Simulation summary

orthorhombic Cl1 H1 Mn1 O1 (Pnma) by r2SCAN+U+rVV10 → vibrational entropy (50 K) 10.0 J/(mol K), vibrational entropy (100 K) 29.2 J/(mol K), vibrational entropy (200 K) 64.4 J/(mol K), vibrational entropy (298 K) 91.6 J/(mol K), vibrational entropy (600 K) 148.0 J/(mol K), vibrational entropy (1000 K) 193.2 J/(mol K)
orthorhombic Na2 O4 Pd3 (Immm) by r2SCAN → vibrational entropy (50 K) 10.8 J/(mol K), vibrational entropy (100 K) 45.9 J/(mol K), vibrational entropy (200 K) 125.1 J/(mol K), vibrational entropy (298 K) 191.7 J/(mol K), vibrational entropy (600 K) 331.2 J/(mol K), vibrational entropy (1000 K) 441.0 J/(mol K)
tetragonal Cu1 Nb6 Ni1 (I4/mmm) by r2SCAN → energy above hull 95 meV/atom, cohesive energy 5.86 eV/atom, states at Fermi level 0.99 per eV per atom, unenhanced Sommerfeld coefficient 18.72 mJ/(mol K²), density 8.64 g/cm³
K2Cu2HfTe4 (C2/m) by r2SCAN+rVV10 → energy above hull 0.0 meV/atom, cohesive energy 3.81 eV/atom, states at Fermi level 0.10 per eV per atom, unenhanced Sommerfeld coefficient 2.16 mJ/(mol K²), density 5.95 g/cm³, formation energy with spin-orbit coupling -0.828 eV/atom
hexagonal Ba3 In1 O9 Tc2 (P6_3/mmc) by r2SCAN → energy above hull 9 meV/atom, cohesive energy 5.48 eV/atom, states at Fermi level 0.41 per eV per atom, unenhanced Sommerfeld coefficient 14.5 mJ/(mol K²), density 6.80 g/cm³
hexagonal Pd1 Sb2 Sr6 (P-62m) by r2SCAN+rVV10 → energy above hull 79 meV/atom, cohesive energy 3.21 eV/atom, states at Fermi level 0.40 per eV per atom, unenhanced Sommerfeld coefficient 8.46 mJ/(mol K²), density 4.55 g/cm³, formation energy with spin-orbit coupling -0.795 eV/atom
amorphous AsSeS (atomic ratio As:Se:S = 18:43:39) by r2SCAN+rVV10 (remark: a learned potential made the glass) → vibrational entropy at 300 K 4.67 k_B per atom, zero-point energy 32.2 meV/atom
orthorhombic Ca1 Cu1 S3 Sr1 (Cmcm) by r2SCAN → energy above hull 108 meV/atom, cohesive energy 4.40 eV/atom, states at Fermi level 0.38 per eV per atom, unenhanced Sommerfeld coefficient 5.40 mJ/(mol K²), density 3.51 g/cm³
trigonal Al1 V1 W1 (P3m1) by r2SCAN → cohesive energy 5.59 eV/atom, states at Fermi level 0.31 per eV per atom, unenhanced Sommerfeld coefficient 2.19 mJ/(mol K²), density 9.88 g/cm³, formation energy with spin-orbit coupling -0.166 eV/atom
tetragonal Pd1 Sn3 Sr1 (I4mm) by r2SCAN → vibrational entropy (50 K) 40.0 J/(mol K), vibrational entropy (100 K) 99.0 J/(mol K), vibrational entropy (200 K) 176.5 J/(mol K), vibrational entropy (298 K) 224.5 J/(mol K), vibrational entropy (600 K) 310.5 J/(mol K), vibrational entropy (1000 K) 374.0 J/(mol K)
monoclinic LaTaO4 (P21/c) by PBEsol, harmonic → ratio of the lowest phonon gap's upper edge to its lower (1 if there is no gap) by PBEsol 1, zero-point energy by PBEsol 61.2 meV per atom, vibrational entropy at 298 K by PBEsol 132.0 J/(mol K)
Zn13Al3 (Amm2) by r2SCAN → energy above hull 49 meV/atom, cohesive energy 1.82 eV/atom, states at Fermi level 0.27 per eV per atom, unenhanced Sommerfeld coefficient 10.4 mJ/(mol K²), density 6.53 g/cm³
V6SbP (P4222) by PBEsol+DMFT at 600 K with a fixed double counting → magnetic ions' share of the states at the poorer edge of the gap by DMFT, taken as 0 if there is no gap or a wide band sets it 0.00 %, electronic heat capacity coefficient by DMFT 22.4 mJ/(mol K²)
hexagonal Pt1 Sn1 Y1 (P-62m) by r2SCAN → vibrational entropy (50 K) 15.9 J/(mol K), vibrational entropy (100 K) 47.7 J/(mol K), vibrational entropy (200 K) 92.7 J/(mol K), vibrational entropy (298 K) 121.2 J/(mol K), vibrational entropy (600 K) 172.5 J/(mol K), vibrational entropy (1000 K) 210.6 J/(mol K)
tetragonal Au1 Cu1 Pd1 Ti1 (I-4m2) by r2SCAN → energy above hull 84 meV/atom, cohesive energy 4.41 eV/atom, states at Fermi level 0.50 per eV per atom, unenhanced Sommerfeld coefficient 4.68 mJ/(mol K²), density 11.63 g/cm³, formation energy with spin-orbit coupling -0.405 eV/atom
hexagonal Ti1 Zn2 (P-62m), on the lattice of ScZn2 by PBEsol+DMFT → electronic heat capacity coefficient γ 7.206 mJ/(mol K²)